Computed values

Crystal	Space group	System	Theory	Work function [eV]
Ti4InGaN2	P-6m2	(0001) surface, ending in In over Ti	DFT (r2SCAN)	3.84
Zr5CoSb3	P63/mcm	(0001) surface, ending in Zr3Sb3 over Zr2Co	DFT (r2SCAN)	3.94
orthorhombic Ni1 Sn1 Te1(001) surface	Pmn2_1	terminated by Ni over Sn	DFT (r2SCAN)	4.24
orthorhombic As1 S4 Sc6(001) surface	Cmcm	terminated by half a layer of Sc over S and Sc	DFT (r2SCAN)	2.23